DFT results

* RaSnF6 (space group F-43m): DFT-r2SCAN unit cell volume 606.7 Å³, number of atoms in the cell 32, volume per atom 18.96 Å³
* orthorhombic Hg₃PbS₂Se₂ (space group Fmm2, #42): PET-OMat-S (machine-learned potential) unit cell volume 991.2 Å³, number of atoms in the cell 32
* TiPdSi2 (space group P21/m): PET-OMat-S (machine-learned potential) unit cell volume (8 atoms) 121.2 Å³, volume per atom 15.15 Å³
* ScRh2Ni (space group P4/mmm): PET-OMat-S (machine-learned potential) unit cell volume 57.51 Å³, number of formula units Z 1, volume per atom 14.38 Å³